Simulation summary

euclase (BeAlSiO4(OH)) by r2SCAN0 (remark: of the electrons alone, at long wavelengths) -> refractive index 1.62, birefringence 0.0194; vs observed: refractive index = 1.655 (euclase, single crystal, at 589 nm, single value), size of the birefringence = 0.019 (euclase, single crystal, at 589 nm)